Calculated properties

[r2SCAN+rVV10 with HSE06 band edges] Mo2Se3S in P3m1, Se on Mo's site, site 1b at 1/3 2/3 0.49: acceptor ionization energy (0/−) = 0.76 eV, (0/−) acceptor level below the conduction band = 0.45 eV
[HSE06 hybrid DFT] ordered Ga0.5Al1.5O3 in R-3, Mg_Al, Wyck. 6c, x/a = 0, y/b = 0, z/c = 0.43 (remark: further charges may be stable): acceptor ionization energy (0/−) = 0.81 eV, (0/−) acceptor level below the conduction band = 6.08 eV